hexagonal Ca₆AgIn (space group P-6m2) by PBEsol → conventional cell volume (Z = 1) 249.8 Å³
triclinic BaSrGdBiO₆ (space group P-1) by r²SCAN → unit cell volume 313.8 Å³, number of formula units Z 2
cubic TlCu₂PSe₃ (space group P2₁3) by r²SCAN+rVV10 → unit cell volume 707.3 Å³, number of formula units Z 4, volume per atom 25.26 Å³
NdC3O6H3 (space group R3m) by PBEsol → unit-cell volume (hexagonal axes, 39 atoms) 388.4 Å³, volume per atom 9.959 Å³